* Cr2V2W in R-3m: MACE-MPA-0 (machine-learned potential) B0 275 GPa
* Co5Ti in Cmmm: r2SCAN largest atomic magnetic moment 1.80 μ_B, volume magnetization μ0M 1.17 T, unsigned degree of spin polarisation at EF 49 %, energy of the lowest non-ferromagnetic order relative to the ferromagnetic state 135 meV per magnetic atom